[r2SCAN+rVV10] WRh3As5 (space group P21/m): unit cell volume (Z = 8) = 1209 Å³
[SevenNet-l3i5 (machine-learned potential)] rhombohedral La2ScAlO6 (space group R-3, #148): unit cell volume (hexagonal axes, 30 atoms) = 370.2 Å³
[r2SCAN+rVV10] orthorhombic NbSBr (space group Imm2, #44): cell volume V = 536.4 Å³, number of atoms in the cell = 24
[PET-OMat-S (machine-learned potential)] hexagonal Ta3GeS4O (space group P-6m2, #187): unit cell volume (9 atoms) = 172.6 Å³
[r2SCAN+rVV10] orthorhombic CH5BN2S (space group Pnma, #62): unit cell volume (Z = 4) = 416.8 Å³
[PET-MAD-S 1.6 (machine-learned potential)] tetragonal Ti8In (space group I4/mmm, #139): unit cell volume (Z = 2) = 319.5 Å³, volume per atom = 17.75 Å³
[r2SCAN+rVV10] rhombohedral Ca2ThN2 (space group R-3m, #166): unit cell volume (hexagonal axes, Z = 3) = 314.8 Å³
[Tersoff (force field)] R8 germanium (space group R-3, #148) (remark: doubtful: it relaxed to a cell whose proportions differ from the given one's by over 8%): cell volume V (hexagonal axes) = 496.1 Å³, number of atoms in the cell = 24
[MACE-MPA-0+D3(BJ) (machine-learned potential)] tetragonal strontium orthoplumbate (Sr2PbO4) (space group I4/mmm, #139): volume of the unit cell (14 atoms) = 228.9 Å³
[PBEsol] tetragonal HfNbO4 (space group P-4m2, #115): conventional cell volume = 63.22 Å³, number of atoms in the cell = 6
[PET-OMAD-S (machine-learned potential)] rhombohedral CdHgZn3Te5 (space group R3m, #160): unit cell volume (hexagonal axes) = 915.7 Å³, number of formula units Z = 3, volume per atom = 30.52 Å³
[SG4] rhombohedral In3GaAs3P (space group R3m, #160): unit cell volume (hexagonal axes, 24 atoms) = 625.0 Å³
[r2SCAN] tetragonal PbSnTeSe (space group P4/mmm, #123): unit cell volume = 124.4 Å³, number of atoms in the cell = 4
[WC] tetragonal Co3Ni2Si10 (space group I4/mmm, #139): volume of the conventional unit cell (Z = 2) = 383.3 Å³, volume per atom = 12.78 Å³
[SevenNet-0+D3(BJ) (machine-learned potential)] monoclinic AgCdI3 (space group C2/m, #12): cell volume V (Z = 4) = 685.4 Å³
[r2SCAN] cubic PtNiSi (space group F-43m, #216): unit cell volume (Z = 4) = 173.4 Å³, volume per atom = 14.45 Å³